DFT results

r²SCAN gives Pd4PtCu7 (space group P-3m1) an absorptive part of the interband relative permittivity at 3 eV of 9.3 and an absorptive part of the interband relative permittivity at 5 eV of 5.4.
r²SCAN predicts that PtAu₂ (space group P3̄m1, trigonal) has an absorptive part of the interband relative permittivity at 0.5 eV of 65, an absorptive part of the interband relative permittivity at 0.75 eV of 37, an absorptive part of the interband relative permittivity at 1 eV of 22, an absorptive part of the interband relative permittivity at 1.25 eV of 20, an absorptive part of the interband relative permittivity at 1.5 eV of 21 and an absorptive part of the interband relative permittivity at 2 eV of 15.
r²SCAN predicts that cubic perovskite SrTaO3 (space group Pm-3m) has an absorptive part of the interband relative permittivity at 3 eV of 0.37 and an absorptive part of the interband relative permittivity at 5 eV of 0.44.
r²SCAN gives PtGaSi (space group F4̄3m, cubic) an absorptive part of the interband relative permittivity at 0.5 eV of 27, an absorptive part of the interband relative permittivity at 0.75 eV of 16, an absorptive part of the interband relative permittivity at 1 eV of 13, an absorptive part of the interband relative permittivity at 1.25 eV of 12, an absorptive part of the interband relative permittivity at 1.5 eV of 11 and an absorptive part of the interband relative permittivity at 2 eV of 8.0.